r2SCAN+U+rVV10 run on triclinic Li2AgMnBr6 (lithium silver manganese bromide) [#1] finished: unit-cell volume = 242.0 Å³, number of atoms in the cell = 10
optB86b-vdW run on Nb2WTiO8 [Cmmm] finished: unit-cell volume = 273.3 Å³, number of formula units Z = 2, volume per atom = 11.39 Å³